Simulation summary

crystal  symmetry  theory  result
cubic Ba2 O6 Pt1 Ti1  Fm-3m  a calculation of effective masses (r2SCAN on HSE06's structure, without spin-orbit coupling)  hole effective mass in the lightest direction 2.507 m0; maximum eigenvalue of the hole effective-mass tensor 2.507 m0; vertical energy spacing from the valence band edge to the next band below 0.00 eV
rhombohedral LaGaO3  -  a calculation of effective masses (r2SCAN on HSE06's structure, without spin-orbit coupling)  hole effective mass in the lightest direction 0.95 m0; maximum eigenvalue of the hole effective-mass tensor 2.15 m0; vertical energy spacing from the valence band edge to the next band below 0.71 eV; minimum energy separation to the next conduction band for states near the CBM 0.48 eV; minimum splitting between the top two valence bands near the VBM 0.14 eV
trigonal Cu1 Sc1 Te2  P3m1  a calculation of effective masses (r2SCAN on HSE06+D3's structure, without spin-orbit coupling)  hole effective mass in the lightest direction 0.26 m0; maximum eigenvalue of the hole effective-mass tensor 0.35 m0; vertical energy spacing from the valence band edge to the next band below 0.00 eV; minimum energy separation to the next conduction band for states near the CBM 1.20 eV; minimum splitting between the top two valence bands near the VBM 0.00 eV; average effective mass of the heavier carrier (r2SCAN) 0.60 m0
orthorhombic Br2 Se1 Zn2  Cmc2_1  a calculation of effective masses (r2SCAN on HSE06+D3's structure, without spin-orbit coupling)  hole effective mass in the lightest direction 0.29 m0; vertical energy spacing from the valence band edge to the next band below 0.33 eV; minimum energy separation to the next conduction band for states near the CBM 0.84 eV; minimum splitting between the top two valence bands near the VBM 0.26 eV
orthorhombic Ag1 Se1 Tl1  Pnma  a calculation of effective masses (r2SCAN on HSE06's structure, without spin-orbit coupling)  hole effective mass in the lightest direction 0.58 m0; maximum eigenvalue of the hole effective-mass tensor 0.78 m0; vertical energy spacing from the valence band edge to the next band below 0.34 eV; minimum energy separation to the next conduction band for states near the CBM 0.26 eV; minimum splitting between the top two valence bands near the VBM 0.03 eV; average effective mass of the heavier carrier (r2SCAN) 0.64 m0
tetragonal Mg2 N1 P1 Zn1  P4/mmm  a calculation of effective masses (r2SCAN on HSE06's structure, without spin-orbit coupling)  hole effective mass in the lightest direction 0.30 m0; maximum eigenvalue of the hole effective-mass tensor 0.62 m0; vertical energy spacing from the valence band edge to the next band below 1.80 eV; minimum energy separation to the next conduction band for states near the CBM 3.19 eV; minimum splitting between the top two valence bands near the VBM 0.11 eV; energy of the lowest opposite-spin conduction state above the conduction band minimum 0.00 eV
SrCdHfSnO6  R3  a calculation of effective masses (r2SCAN on HSE06's structure, without spin-orbit coupling)  hole effective mass in the lightest direction 2.92 m0; maximum eigenvalue of the hole effective-mass tensor 4.96 m0; vertical energy spacing from the valence band edge to the next band below 0.11 eV; minimum energy separation to the next conduction band for states near the CBM 2.82 eV; minimum splitting between the top two valence bands near the VBM 0.00 eV
orthorhombic S1 Se1 Th1  Pnma  a calculation of effective masses (r2SCAN on HSE06's structure, without spin-orbit coupling)  hole effective mass in the lightest direction 0.40 m0; maximum eigenvalue of the hole effective-mass tensor 1.06 m0; vertical energy spacing from the valence band edge to the next band below 0.14 eV; minimum energy separation to the next conduction band for states near the CBM 0.81 eV; minimum splitting between the top two valence bands near the VBM 0.07 eV
anti-Ruddlesden-Popper Ca4Sb2O  I4/mmm  a calculation of effective masses (r2SCAN on HSE06's structure, without spin-orbit coupling)  hole effective mass in the lightest direction 0.38 m0; maximum eigenvalue of the hole effective-mass tensor 0.71 m0; vertical energy spacing from the valence band edge to the next band below 0.00 eV; minimum energy separation to the next conduction band for states near the CBM 0.48 eV; minimum splitting between the top two valence bands near the VBM 0.00 eV; average effective mass of the heavier carrier (r2SCAN) 0.45 m0
rhombohedral Mg2 O6 Te1 Zn1  R3  a calculation of effective masses (r2SCAN on HSE06's structure, without spin-orbit coupling)  hole effective mass in the lightest direction 2.26 m0; maximum eigenvalue of the hole effective-mass tensor 4.17 m0; vertical energy spacing from the valence band edge to the next band below 0.31 eV; minimum energy separation to the next conduction band for states near the CBM 4.32 eV; minimum splitting between the top two valence bands near the VBM 0.11 eV
TaNbO4Br2  Cm  a calculation of effective masses (r2SCAN on HSE06+D3's structure, without spin-orbit coupling)  hole effective mass in the lightest direction 1.47 m0; maximum eigenvalue of the hole effective-mass tensor 5.18 m0; vertical energy spacing from the valence band edge to the next band below 0.28 eV; minimum energy separation to the next conduction band for states near the CBM 0.31 eV; minimum splitting between the top two valence bands near the VBM 0.08 eV
monoclinic ordered W0.5Mo0.5Te1.5Se0.5  Pm  a calculation of effective masses (r2SCAN on HSE06's structure, without spin-orbit coupling)  hole effective mass in the lightest direction 0.60 m0; valence-band DOS effective mass 3.22 m0; minimum vertical separation between the two highest valence bands near the VBM 0.66 eV; minimum splitting between the top two valence bands near the VBM 0.44 eV
Na2Sn2S3  C2/m  a calculation of effective masses (r2SCAN on HSE06+D3's structure, without spin-orbit coupling)  hole effective mass in the lightest direction 0.51 m0; maximum eigenvalue of the hole effective-mass tensor 2.62 m0; vertical energy spacing from the valence band edge to the next band below 1.15 eV; minimum energy separation to the next conduction band for states near the CBM 1.02 eV; minimum splitting between the top two valence bands near the VBM 0.61 eV; energy of the lowest opposite-spin conduction state above the conduction band minimum 0.00 eV
tetragonal Li1 Lu1 O2  I4_1/amd  a calculation of effective masses (r2SCAN on HSE06's structure, without spin-orbit coupling)  hole effective mass in the lightest direction 0.83 m0; maximum eigenvalue of the hole effective-mass tensor 11.49 m0; vertical energy spacing from the valence band edge to the next band below 0.00 eV; minimum energy separation to the next conduction band for states near the CBM 0.62 eV; minimum splitting between the top two valence bands near the VBM 0.00 eV
trigonal Cl1 Ga1 Se1  P3m1  a calculation of effective masses (r2SCAN on HSE06+D3's structure, without spin-orbit coupling)  hole effective mass in the lightest direction 0.95 m0; maximum eigenvalue of the hole effective-mass tensor 3.31 m0; vertical energy spacing from the valence band edge to the next band below 0.00 eV; minimum energy separation to the next conduction band for states near the CBM 3.22 eV; minimum splitting between the top two valence bands near the VBM 0.00 eV
tetragonal Al2 Hg1 S4  I-4  a calculation of effective masses (r2SCAN on HSE06's structure, without spin-orbit coupling)  hole effective mass in the lightest direction 2.29 m0; maximum eigenvalue of the hole effective-mass tensor 2.37 m0; vertical energy spacing from the valence band edge to the next band below 0.34 eV; min[E_CB2(k) − E_CB1(k)] for k near the CBM (r2SCAN) 1.45 eV; minimum splitting between the top two valence bands near the VBM 0.17 eV; energy of the lowest opposite-spin conduction state above the conduction band minimum 0.00 eV
orthorhombic Bi1 Cl1 S1  Pmmn  a calculation of effective masses (r2SCAN on HSE06+D3's structure, without spin-orbit coupling)  hole effective mass in the lightest direction 0.56 m0; maximum eigenvalue of the hole effective-mass tensor 1.36 m0; vertical energy spacing from the valence band edge to the next band below 0.97 eV; minimum energy separation to the next conduction band for states near the CBM 0.48 eV; minimum splitting between the top two valence bands near the VBM 0.82 eV
rhombohedral Ag1 Bi1 S2  R-3m  a calculation of effective masses (r2SCAN on HSE06's structure, without spin-orbit coupling)  hole effective mass in the lightest direction 0.328 m0; maximum eigenvalue of the hole effective-mass tensor 0.403 m0; vertical energy spacing from the valence band edge to the next band below 0.69 eV
spinel CdIn2Se4  -  a calculation of effective masses (r2SCAN on HSE06's structure, without spin-orbit coupling)  hole effective mass in the lightest direction 1.12 m0; maximum eigenvalue of the hole effective-mass tensor 1.12 m0; vertical energy spacing from the valence band edge to the next band below 0.41 eV; minimum energy separation to the next conduction band for states near the CBM 0.86 eV; minimum splitting between the top two valence bands near the VBM 0.00 eV; average effective mass of the heavier carrier (r2SCAN) 1.12 m0
double perovskite Ba2CdTeO6  -  a calculation of effective masses (r2SCAN on HSE06's structure, without spin-orbit coupling)  hole effective mass in the lightest direction 2.52 m0; maximum eigenvalue of the hole effective-mass tensor 2.52 m0; vertical energy spacing from the valence band edge to the next band below 0.00 eV; minimum energy separation to the next conduction band for states near the CBM 3.46 eV; minimum splitting between the top two valence bands near the VBM 0.00 eV
orthorhombic S1 Se1 Si1  Cmmm  a calculation of effective masses (r2SCAN on HSE06's structure, without spin-orbit coupling)  hole effective mass in the lightest direction 1.13 m0; maximum eigenvalue of the hole effective-mass tensor 2.98 m0; valence-band DOS effective mass 1.92 m0; vertical energy spacing from the valence band edge to the next band below 1.43 eV; minimum splitting between the top two valence bands near the VBM 1.18 eV
MnBr2  P-3m1  r2SCAN+U+rVV10  hole effective mass in the lightest direction 1.60 m0; vertical energy spacing from the valence band edge to the next band below 0.00 eV
MgSnO3  R3c  a calculation of effective masses (r2SCAN on HSE06's structure, without spin-orbit coupling)  hole effective mass in the lightest direction 2.87 m0; maximum eigenvalue of the hole effective-mass tensor 3.01 m0; vertical energy spacing from the valence band edge to the next band below 0.20 eV; min[E_CB2(k) − E_CB1(k)] for k near the CBM (r2SCAN) 3.91 eV; minimum splitting between the top two valence bands near the VBM 0.00 eV
chalcopyrite AgAlS2  -  a calculation of effective masses (r2SCAN on HSE06's structure, without spin-orbit coupling)  hole effective mass in the lightest direction 1.87 m0; maximum eigenvalue of the hole effective-mass tensor 3.80 m0; vertical energy spacing from the valence band edge to the next band below 0.40 eV; min[E_CB2(k) − E_CB1(k)] for k near the CBM (r2SCAN) 0.70 eV; minimum splitting between the top two valence bands near the VBM 0.23 eV
chalcopyrite BeCN2  I-42d  a calculation of effective masses (r2SCAN on HSE06's structure, without spin-orbit coupling)  hole effective mass in the lightest direction 0.71 m0; maximum eigenvalue of the hole effective-mass tensor 0.72 m0; vertical energy spacing from the valence band edge to the next band below 0.28 eV; minimum energy separation to the next conduction band for states near the CBM 3.71 eV; minimum splitting between the top two valence bands near the VBM 0.21 eV
thortveitite-type In2Si2O7  -  a calculation of effective masses (r2SCAN on HSE06's structure, without spin-orbit coupling)  hole effective mass in the lightest direction 2.42 m0; maximum eigenvalue of the hole effective-mass tensor 23.43 m0; vertical energy spacing from the valence band edge to the next band below 0.40 eV; minimum energy separation to the next conduction band for states near the CBM 3.43 eV; minimum splitting between the top two valence bands near the VBM 0.00 eV
monoclinic Br1 Nb1 O2  P2_1/m  a calculation of effective masses (r2SCAN on HSE06+D3's structure, without spin-orbit coupling)  hole effective mass in the lightest direction 0.98 m0; maximum eigenvalue of the hole effective-mass tensor 5.85 m0; vertical energy spacing from the valence band edge to the next band below 0.40 eV; minimum energy separation to the next conduction band for states near the CBM 0.07 eV; minimum splitting between the top two valence bands near the VBM 0.07 eV
monoclinic Li2 O3 Sn1  C2/m  a calculation of effective masses (r2SCAN on HSE06's structure, without spin-orbit coupling)  hole effective mass in the lightest direction 1.58 m0; maximum eigenvalue of the hole effective-mass tensor 3.73 m0; vertical energy spacing from the valence band edge to the next band below 0.36 eV; minimum energy separation to the next conduction band for states near the CBM 3.03 eV; minimum splitting between the top two valence bands near the VBM 0.00 eV
rhombohedral ordered Ga0.5Al1.5O3  R3  a calculation of effective masses (r2SCAN on HSE06's structure, without spin-orbit coupling)  hole effective mass in the lightest direction 3.02 m0; maximum eigenvalue of the hole effective-mass tensor 3.05 m0; vertical energy spacing from the valence band edge to the next band below 0.16 eV; minimum energy separation to the next conduction band for states near the CBM 3.32 eV; minimum splitting between the top two valence bands near the VBM 0.00 eV
tetragonal Ca1 N2 Sn1  I-42d  a calculation of effective masses (r2SCAN on HSE06's structure, without spin-orbit coupling)  hole effective mass in the lightest direction 0.60 m0; maximum eigenvalue of the hole effective-mass tensor 3.56 m0; vertical energy spacing from the valence band edge to the next band below 0.49 eV; minimum energy separation to the next conduction band for states near the CBM 2.67 eV; minimum splitting between the top two valence bands near the VBM 0.39 eV
hexagonal Cl1 O1 Tl3  P6_3/mmc  a calculation of effective masses (r2SCAN on HSE06's structure, without spin-orbit coupling)  hole effective mass in the lightest direction 0.49 m0; maximum eigenvalue of the hole effective-mass tensor 1.16 m0; vertical energy spacing from the valence band edge to the next band below 0.35 eV; minimum energy separation to the next conduction band for states near the CBM 0.33 eV; minimum splitting between the top two valence bands near the VBM 0.25 eV; average effective mass of the heavier carrier (r2SCAN) 0.60 m0
rhombohedral Mg2 P2 Se6  R-3  a calculation of effective masses (r2SCAN on HSE06+D3's structure, without spin-orbit coupling)  hole effective mass in the lightest direction 0.65 m0; vertical energy spacing from the valence band edge to the next band below 0.45 eV; minimum energy separation to the next conduction band for states near the CBM 0.20 eV; minimum splitting between the top two valence bands near the VBM 0.25 eV; energy of the lowest opposite-spin conduction state above the conduction band minimum 0.00 eV; energy separation between the VBM and the opposite-spin valence band edge 0.00 eV